Computed values

- La0.35Y0.65NbO4 (C2/c), random mixed crystal: HSE06 E_c(k ≈ (0.11, 0.01, 0.38)) − E_VBM 5.29 eV, E_c(k ≈ (0.01, 0, 0.31)) − E_VBM 5.39 eV, E_c(k ≈ (0.8, 0, −0.34)) − E_VBM 5.51 eV
- Hf0.5Zr0.5S3 (P2_1/m), random mixed crystal: HSE06 E_g to the CB edge at Γ 2.00 eV, E_g to the CB edge at the BZ-boundary k-point (0.5, 0, 0) 2.35 eV
- Sc2Ge1.8Si0.2O7 (C2/m), random mixed crystal: HSE06 E_g to the CB edge at the BZ-boundary k-point (0, 1, 0) 6.50 eV
- La0.9Y0.1NbO4 (C2/c), random mixed crystal: HSE06 E_c(k ≈ (0.11, 0.01, 0.38)) − E_VBM 5.41 eV, E_c(k ≈ (0.01, 0, 0.31)) − E_VBM 5.48 eV, E_c(k ≈ (0.8, 0, −0.34)) − E_VBM 5.56 eV
- In0.1Sc0.9TaO4 (P2/c), random alloy: HSE06 E_c(k ≈ (0.27, 0.5, −0.36)) − E_VBM 6.16 eV